DFT results

Crystal	Space group	Method	Remark	Result
TaVO4	Pnc2	DFT-HSE06	-	net moment per formula unit 2.00 μB
LiTlSO4	P63	DFT-HSE06	-	total magnetic moment per formula unit 0.00 μB
Heusler InCu2Gd	-	DFT-r2SCAN	-	magnetic moment per formula unit 0.00 μB
cubic double perovskite OsNaBa2O6	-	DFT-r2SCAN	-	magnetic moment per formula unit 0.99 μB
GaPtIrFe	F-43m	DFT-PBEsol	another spin order may be lower	magnetic moment 3.48 μB/formula unit
cubic perovskite TaSrO3	Pm-3m	DFT-r2SCAN	-	M_tot per f.u. 0.00 Bohr magnetons
ZnNi6Mn	P4/mmm	AM05+SOC	-	total spin moment 5.42 μB/formula unit
Ti2Gd2O5S2	I4/mmm	DFT-r2SCAN	-	total spin moment 0.00 μB per formula unit
MnFe3CoPd2Ni	C2/m	DFT-PBEsol	another spin order may be lower	magnetic moment per formula unit 14.12 μB
Pb2ThSe4	I-42d	r²SCAN+rVV10	-	magnetic moment per formula unit 0.00 μB
YZnGe	P63/mmc	rev-vdW-DF2	-	magnetic moment 0.00 μB/formula unit
hexagonal GaYO3	P6_3cm	r²SCAN+rVV10	-	magnetic moment 0.00 μB/formula unit
WO2	R3m	r²SCAN+D4	-	net magnetic moment 0.00 μB per formula unit
Lu7As3Se6	P-31m	DFT-r2SCAN	-	magnetic moment 0.00 μB per formula unit
Mn2Ni6H	Fm-3m	DFT-r2SCAN	-	net magnetisation 10.93 μB per formula unit
Ga3O3N	R-3m	DFT-HSE06	-	magnetic moment per formula unit 0.00 μB
AlCoLa2O6	R-3	r²SCAN+U	-	magnetic moment per formula unit 0.00 μB
AlGaTeSe	P6_3mc	r²SCAN+rVV10	-	net magnetisation 0.00 μB per formula unit
Sr3SnO4	P4/mmm	DFT-r2SCAN	-	magnetic moment 0.00 μB per formula unit
In3Co2Nb3	P-62m	DFT-PBEsol	another spin order may be lower	total magnetic moment 1.80 μB per formula unit
NiLa2Sb2	P6_3/mmc	DFT-r2SCAN	-	net moment per formula unit 0.00 μB
KTlCoCl4	P21/m	r²SCAN+U+rVV10	-	net magnetic moment 0.00 μB per formula unit
ScTiIn	Cmcm	DFT-HSE06	other calculations of this phase find no net moment	magnetic moment 2.09 μB/formula unit
TcAgCl6	Pc	r²SCAN+rVV10	-	net magnetic moment 2.0 μB per formula unit
Al6RhCo	P-6m2	DFT-r2SCAN	-	magnetic moment per formula unit 0.00 μB
Sc3Se4	C2/m	DFT-r2SCAN	-	total spin moment 0.00 μB/formula unit
Ni3Pd3Co2	Pmmm	DFT-PBEsol	another spin order may be lower	total magnetic moment per formula unit 6.96 μB
Mg3Hf5B8	P-3m1	DFT-r2SCAN	-	M_tot per f.u. 0.00 Bohr magnetons
CaC2-III	C2/m	DFT-r2SCAN	-	net moment 0.00 μB/formula unit
NiFeS2	P-4m2	r²SCAN+SOC	another spin order may be lower	magnetic moment per formula unit 0.80 μB
MoTa2ZrS8	Pmm2	optB86b-vdW	doubtful: a missing or small moment may come from starting with too little spin, or none	net moment 0.00 μB/formula unit
Mg2SiO4	P-42_1m	DFT-r2SCAN	-	magnetic moment 0.00 μB per formula unit